{"formula": "Ga₂GeSe₄", "sg": "P2₁, no. 4", "xc": "G0W0 with spin-orbit coupling", "calculated band gap [eV]": 2.12}
{"formula": "Sc₂PtSe", "sg": "Cmcm, no. 63", "xc": "DFT-r2SCAN", "field gradient Vzz (Se) [×10²¹ V/m²]": 2.75, "field gradient's asymmetry (Se)": 0.11}